First-principles data

compound & symmetry & theory & remark & result \\
\hline
SnGe10C3 & Imm2 & DFT (r2SCAN) & - & cell volume (Z = 2) 527.0 Å³ \\
W2CSi & R-3m & DFT (PBE) & - & unit-cell volume (hexagonal axes, 12 atoms) 155.3 Å³; volume per atom 12.94 Å³ \\
TaWCu2Rh2 & Imm2 & DFT (r2SCAN) & - & conventional cell volume (12 atoms) 168.1 Å³ \\
Hf2Ti2CN2 & Imm2 & MACE-MPA-0 (machine-learned potential) & - & unit cell volume (Z = 2) 173.4 Å³ \\
HfAu5 & P-62m & OFR2 & - & cell volume 104.8 Å³; number of atoms in the cell 6 \\
CaCdAl & P-62m & DFT (PBEsol) & - & unit cell volume (Z = 3) 208.8 Å³; volume per atom 23.20 Å³ \\
Cr2CoGe & F-43m & DFT (LDA) & doubtful & volume of the conventional unit cell (16 atoms) 179.0 Å³ \\
HfPt8 & I4/mmm & DFT (r2SCAN) & - & unit-cell volume 281.5 Å³; number of atoms in the cell 18; volume per atom 15.64 Å³ \\
Mg2SCl2 & R-3m & PET-OMat-S+D3(BJ) (machine-learned potential) & - & unit-cell volume (hexagonal axes) 301.0 Å³; number of formula units Z 3 \\
YPd & Cmcm & PET-MAD-S 1.6 (machine-learned potential) & - & unit cell volume 179.6 Å³; number of atoms in the cell 8 \\
V2Ni2GeSi & P4mm & r²SCAN-L & - & cell volume V 75.83 Å³; number of formula units Z 1; volume per atom 12.64 Å³ \\
Cs2OsP2 & Ibam & r²SCAN+rVV10 & - & cell volume (20 atoms) 639.8 Å³ \\
LiYbSb & Pnma & DFT (r2SCAN) & - & cell volume 284.0 Å³; number of formula units Z 4 \\
IrNi3Ag6Al2 & P3m1 & DFT (r2SCAN) & - & unit cell volume (Z = 1) 178.0 Å³ \\
SrLa2ZnO5 & I4/mcm & SevenNet-l3i5 (machine-learned potential) & - & cell volume 545.3 Å³; number of formula units Z 4 \\
Pd4Ag2MgZn & P4/mmm & DFT (r2SCAN) & - & unit cell volume 122.6 Å³; number of formula units Z 1; volume per atom 15.32 Å³ \\
TlNdS2 & R-3m & r²SCAN+rVV10 & - & volume of the conventional unit cell (hexagonal axes) 332.2 Å³; number of formula units Z 3 \\
Rb2CuVS4 & Fddd & DFT (PBEsol) & - & cell volume V 1651 Å³; number of formula units Z 8 \\
ordered BeSn0.5Ge0.5P2 & I-4 & DFT (r2SCAN) & - & unit cell volume (16 atoms) 298.7 Å³ \\
K3BN2 & P2_1/c & DFT (r2SCAN) & - & volume of the unit cell (Z = 4) 466.1 Å³; volume per atom 19.42 Å³ \\
La2Pd3AgGe4 & P-4m2 & DFT (r2SCAN) & - & volume of the conventional unit cell (10 atoms) 198.3 Å³ \\
Hf3Co2V2Si5 & Pmm2 & SevenNet-0 (machine-learned potential) & - & unit-cell volume (Z = 1) 198.0 Å³ \\
Zn2TeS & P4/mmm & DFT (PBE) & - & volume of the unit cell 81.85 Å³; number of formula units Z 1 \\
ScSb3Se2Te4 & Pm & PET-MAD-S 1.6+D3(BJ) (machine-learned potential) & - & volume of the conventional unit cell (10 atoms) 303.9 Å³ \\